Calculated properties

Br4CdRa in I41/a by r²SCAN+rVV10 -> cell volume 857.8 Å³, number of formula units Z 4, volume per atom 35.74 Å³
LaRu3Ta2 in P4/mmm by PET-OMAD-S (machine-learned potential) -> cell volume 105.0 Å³, number of formula units Z 1
CsSi in I41/a by r²SCAN+rVV10 -> cell volume 1351 Å³, number of formula units Z 16
AgAlCdS3 in Cm by optB88-vdW+U -> cell volume 275.1 Å³, number of atoms in the cell 12
BaGa2Rh3 in P6/mmm by r²SCAN -> cell volume (6 atoms) 109.8 Å³, volume per atom 18.30 Å³
AlCSc2Zr in P4/mmm by DFT-LDA -> cell volume 86.56 Å³, number of formula units Z 1
La2GdO4Br in P4/mmm by r²SCAN+rVV10 -> cell volume 150.2 Å³, number of formula units Z 1
As3Ga3Ti10 in P-62m by r²SCAN -> cell volume 255.8 Å³, number of atoms in the cell 16